First-principles data

Calculations on Na₂Sr₂Ti₄VSi₂O₁₆(PO₄) (P1) with DFT (r2SCAN) yield a density ρ of 3.75 g/cm³, an energy relative to competing phases of 23 meV atom⁻¹ and a cohesive energy of 6.14 eV atom⁻¹.
With DFT (PBE), we obtain for Li₅Cu₂O₄(O₂)₄ (P2/m) a density ρ of 2.93 g/cm³, an energy relative to competing phases of 61 meV atom⁻¹, a cohesive energy of 3.64 eV atom⁻¹ and a total density of states (TDOS) at E_F of 0.20 per eV per atom.
With r²SCAN+rVV10, we obtain for Pr₂Ru₃Rh₃B₄ (P6/mmm) a density ρ of 9.69 g/cm³, an energy relative to competing phases of 10 meV atom⁻¹ and a total density of states (TDOS) at E_F of 0.47 per eV per atom.
Calculations on HgHf(BO₃)₂ (R3̄) with DFT (r2SCAN) yield a density ρ of 7.34 g/cm³, an energy relative to competing phases of 19 meV atom⁻¹ and a cohesive energy of 6.13 eV atom⁻¹.
With DFT (r2SCAN), we obtain for SRO (Imma) a density ρ of 6.48 g/cm³, an energy relative to competing phases of -16 meV atom⁻¹, a cohesive energy of 5.37 eV atom⁻¹ and a total density of states (TDOS) at E_F of 0.22 per eV per atom. In the lab, SrRuO3 (orthorhombic, Pnma) shows a density of 6.484 g/cm³.
Calculations on Y₃Pd₂Zn₂Si₄ (C2/m) with DFT (r2SCAN) yield a density ρ of 6.12 g/cm³, an energy relative to competing phases of -6 meV atom⁻¹, a cohesive energy of 4.68 eV atom⁻¹ and a total density of states (TDOS) at E_F of 0.23 per eV per atom.
With DFT (r2SCAN), we obtain for Ta₅Ni₂Ge₃ (P4/mbm) a density ρ of 13.37 g/cm³, an energy relative to competing phases of 163 meV atom⁻¹, a cohesive energy of 6.33 eV atom⁻¹ and a total density of states (TDOS) at E_F of 0.48 per eV per atom.
Calculations on Na₂PbS₂ (P3̄m1) with DFT (r2SCAN) yield a density ρ of 4.32 g/cm³, an energy relative to competing phases of 23 meV atom⁻¹ and a cohesive energy of 3.18 eV atom⁻¹.
With DFT (r2SCAN), we obtain for V₂CN (P6₃/mmc) a density ρ of 6.09 g/cm³, a cohesive energy of 6.29 eV atom⁻¹ and a total density of states (TDOS) at E_F of 0.54 per eV per atom.
Calculations on Y2FePt3 (R-3m) with DFT (r2SCAN) yield a density ρ of 12.42 g/cm³, an energy relative to competing phases of 57 meV atom⁻¹, a cohesive energy of 5.99 eV atom⁻¹ and a total density of states (TDOS) at E_F of 0.49 per eV per atom.
Calculations on bismuth oxyfluoride (Pnma) with r²SCAN+rVV10 yield a density ρ of 8.58 g/cm³, an energy relative to competing phases of 65 meV atom⁻¹ and a cohesive energy of 4.04 eV atom⁻¹. When BiOF (zavaritskite, P4/nmm) is measured, the density is 9 g/cm³ (synthetic).
With DFT (r2SCAN), we obtain for barium pyrosulfate (P2/c) a density ρ of 3.21 g/cm³, an energy relative to competing phases of 24 meV atom⁻¹ and a cohesive energy of 4.71 eV atom⁻¹.
With r²SCAN+rVV10, we obtain for BaAuBi (P-6m2) a density ρ of 9.23 g/cm³, an energy relative to competing phases of 27 meV atom⁻¹, a cohesive energy of 3.75 eV atom⁻¹ and a total density of states (TDOS) at E_F of 0.09 per eV per atom.
Calculations on Bi₄NiCoO₈ (P4/n) with DFT (r2SCAN) yield a density ρ of 8.62 g/cm³, an energy relative to competing phases of 38 meV atom⁻¹ and a cohesive energy of 4.17 eV atom⁻¹.
Calculations on AlMoO₄ (P4̄2₁m) with r²SCAN+U yield a density ρ of 5.14 g/cm³.
Calculations on Hg₉O₈Cl₂ (P1̄) with r²SCAN+rVV10 yield a density ρ of 9.90 g/cm³, an energy relative to competing phases of 28 meV atom⁻¹ and a cohesive energy of 2.18 eV atom⁻¹.
With r²SCAN+U, we obtain for cesium hexafluoronickelate(IV) (Fm3̄m) a density ρ of 4.14 g/cm³ and an energy relative to competing phases of -108 meV atom⁻¹.
With DFT (r2SCAN), we obtain for Ti₂CuAlB₅ (Cmcm) (ISPIN = 1) a density ρ of 4.86 g/cm³, a cohesive energy of 6.07 eV atom⁻¹ and a total density of states (TDOS) at E_F of 0.128 per eV per atom.
Calculations on CuF₄ (Cmce) with DFT (r2SCAN) yield a density ρ of 3.93 g/cm³, a cohesive energy of 2.63 eV atom⁻¹ and a total density of states (TDOS) at E_F of 0.514 per eV per atom.
Calculations on WAl₅ (P6₃22) with DFT (PBEsol) yield a density ρ of 5.821 g/cm³, a mean NN distance of 2.739 angstrom, a lattice constant a of 4.876 angstrom, a unit-cell edge length c of 8.834 angstrom and a mean distance d_avg of the 12 nearest atoms from the W site of 2.775 angstrom. In the lab, WAl5 (P63) shows a density of 5.742 g/cm³ (X-ray).
With DFT (r2SCAN), we obtain for BaNiP (P6₃/mmc) a density ρ of 5.71 g/cm³, an energy relative to competing phases of 160 meV atom⁻¹, a cohesive energy of 4.21 eV atom⁻¹ and a total density of states (TDOS) at E_F of 0.74 per eV per atom.
Calculations on Li₂FeGeO₄ (Pmn2₁) with r²SCAN+U yield a density ρ of 3.93 g/cm³ and an energy relative to competing phases of -21 meV atom⁻¹.
With DFT (PBEsol), we obtain for YCu (Pm-3m) a density ρ of 6.30 g/cm³ and a total density of states (TDOS) at E_F of 0.56 per eV per atom.
Calculations on YRh₃Ga₂ (Imma) with DFT (r2SCAN) yield a density ρ of 8.85 g/cm³, a cohesive energy of 5.19 eV atom⁻¹ and a total density of states (TDOS) at E_F of 0.50 per eV per atom.
Calculations on potassium tetrafluoroargentate(III) (I4/mcm) with DFT (r2SCAN) yield a density ρ of 3.76 g/cm³, an energy relative to competing phases of -82 meV atom⁻¹ and a cohesive energy of 3.13 eV atom⁻¹. In the lab, KAgF4 (I4/mcm) shows a density of 3.81 g/cm³ (KBrF4 type, powder, X-ray density).
With r²SCAN+rVV10, we obtain for HgZnS₂ (Pmc2₁) a density ρ of 6.17 g/cm³, an energy relative to competing phases of 33 meV atom⁻¹ and a cohesive energy of 2.72 eV atom⁻¹.
Calculations on Hg₂Mo₃Te₃ (Cmcm) with r²SCAN+rVV10 yield a density ρ of 8.73 g/cm³, an energy relative to competing phases of 15 meV atom⁻¹, a cohesive energy of 3.55 eV atom⁻¹ and a total density of states (TDOS) at E_F of 0.29 per eV per atom.
Calculations on barium titanate (I4̄3m) with DFT (r2SCAN) yield a density ρ of 5.97 g/cm³, an energy relative to competing phases of -37 meV atom⁻¹ and a cohesive energy of 6.45 eV atom⁻¹. Experimentally, BaTiO3 (P4mm) has a density of 6.01 g/cm³ (ceramic, sintered, made by direct writing, near full density).
With DFT (r2SCAN), we obtain for PdCuH₂ (R3̄m) a density ρ of 8.93 g/cm³, an energy relative to competing phases of 130 meV atom⁻¹, a cohesive energy of 3.11 eV atom⁻¹ and a total density of states (TDOS) at E_F of 0.16 per eV per atom.
With DFT (r2SCAN), we obtain for Ag₂PdBr₆ (P3̄1c) a density ρ of 5.55 g/cm³ and a cohesive energy of 2.35 eV atom⁻¹.
With DFT (PBEsol), we obtain for BNO4 (I-4) a density ρ of 3.064 g/cm³, a mean NN distance of 1.392 angstrom, a lattice constant a of 4.005 angstrom, a unit-cell edge length c of 6.000 angstrom and a mean distance d_avg of the 4 nearest atoms from the N site of 1.375 angstrom.
With DFT (r2SCAN), we obtain for Cr3Zr4S8 (P-3m1) a density ρ of 4.78 g/cm³, an energy relative to competing phases of 33 meV atom⁻¹, a cohesive energy of 5.24 eV atom⁻¹ and a total density of states (TDOS) at E_F of 0.31 per eV per atom.